Simulation summary

Calculations on MgSc3Ir2 in #123 with DFT-r2SCAN yield an energy of formation of -0.81 eV/atom.

Calculations on Li2MnRhO6 in #5 with DFT-r2SCAN yield a net moment of 0.00 μB/atom.

With the RPA on formation and cohesion (on r2SCAN's orbitals), we obtain for rock-salt barium monoselenide in #225 a cohesive energy by the RPA of 4.46 eV per atom and a formation energy by the RPA of -2.38 eV per atom. Experimentally, it has a cohesive energy of 800 kJ/mol (heats of formation) and a formation enthalpy of -89 kcal/mol (298.15 K).

With DFT-PBEsol, we obtain for SrLa2Hg3 in #123 an elastic constant C33 of 69.16 GPa, an elastic constant C44 of 24.83 GPa, a Poisson's ratio (Hill average) of 0.316, a longitudinal speed of sound in a polycrystal of 2.811 km/s, a transverse speed of sound in a polycrystal of 1.459 km/s and an elastic Debye temperature of 158.2 K.